According to HSE, La2Ag2Cu in C2/m has a density of states within about 0.2 eV of the Fermi level of 0.572 states/eV per atom.
According to r²SCAN, ordered Sr0.75Ca0.25Pd2 in R3m has an absorption of a small sphere in water (400 to 700 nm) of 21 μm²/μm³ and an absorption of a small sphere in water (700 to 1350 nm) of 4.6 μm²/μm³.
At the r2SCAN with HSE06 band edges level, a vacant copper site (Va_Cu) in Tb3CuSiSe7 in P6_3 (remark: further charges may be stable) shows a unpaired electrons (charge 0) of 1 and a unpaired electrons (charge -1) of 0.00.
According to GAM, Cr3Os in Pm-3n has a formation energy of 0.21 eV per atom.
At the r²SCAN level, Y2CrNiSi4 in Pmmn shows a density of 4.93 g/cm³, an energy above competing phases of 15 meV/atom, a cohesive energy of 5.11 eV/atom and a states at Fermi level of 0.28 per eV per atom.
According to r2SCAN+rVV10, the (001) surface of CaSn2F6 in P-1 (ending in F over Sn, from the bulk band edges) has a surface ionization energy of 5.82 eV.
According to r²SCAN, Sr5Pd6P6 in Pmma has a formation energy of -1.07 eV per atom.
According to r²SCAN, LiCoTiSe3 in P2_1/m has a mean Bader basin volume (Li) of 4.2 Å³, a mean Bader basin volume (Co) of 12.9 Å³, a mean Bader basin volume (Ti) of 9.9 Å³ and a mean Bader basin volume (Se) of 32.3 Å³.
According to r2SCAN+U, PbNi2ScO6 in R3 has a states at Fermi level with spin-orbit coupling of 0.18 per eV per atom.
At the r2SCAN+U level, Rb5LiNiSi2O8 in C2/c (calculated at 300 K) shows a median free path (heat carriers) of 2.2 nm, a median speed (heat carriers) of 1.8 km/s and a median lifetime (heat carriers) of 1.3 ps.
At the r2SCAN and r2SCAN+rVV10 level, TlSbP2S6 in P2_1 shows a largest Pockels coefficient of 10.5 pm/V, a largest n3r of 165 pm/V and a largest n3r over the permittivity along the field of 12.6 pm/V.
At the r²SCAN level, Ge2VN4 in P6_3/mmc shows a volume of 11.2 Å³ per atom.
According to HSE, Ac2NbVO6 in R-3 has a computed least direct gap of 1.90 eV.
At the r2SCAN+rVV10 with HSE06 band edges level, zirconium substituting for molybdenum (Zr_Mo) in 2H-molybdenum disulphide shows a transition level above valence band (0/-1) of 0.35 eV, a transition level below conduction band (0/-1) of 1.13 eV, a transition level above valence band (-1/-2) of 0.77 eV and a transition level below conduction band (-1/-2) of 0.70 eV.
At the r2SCAN+rVV10 level, glassy Si-N-O (12 at.% N and 7 at.% O, balance Si, ρ = 2.475 g/cm³) (remark: a learned potential made the glass) shows a pressure of 1.5 GPa.
According to r²SCAN, Ho(TeO3)Cl in Pnma has a highest polar longitudinal frequency of 851 cm-1.